Calculations on orthorhombic Rh3Ni3Nb2 (space group Pmmm) with r2SCAN yield an electrons per atom (filled shells, Nb 4d) of 4.1, a band centre from the Fermi level (filled shells, Nb 4d) of -3.44 eV, an electrons per atom (filled shells, Ni 3d) of 8.8, a band centre from the Fermi level (filled shells, Ni 3d) of -1.96 eV, an electrons per atom (filled shells, Rh 4d) of 8.3 and a band centre from the Fermi level (filled shells, Rh 4d) of -3.19 eV. Calculations on conduction-band electrons in orthorhombic Mg2AgF5 (space group Cmcm) with r²SCAN + spin-orbit coupling yield a highest power factor over relaxation time (300 K) of 3.2 ×10¹⁰ W/(m K² s), a highest power factor over relaxation time (600 K) of 9.1 ×10¹⁰ W/(m K² s) and a highest power factor over relaxation time (900 K) of 17 ×10¹⁰ W/(m K² s).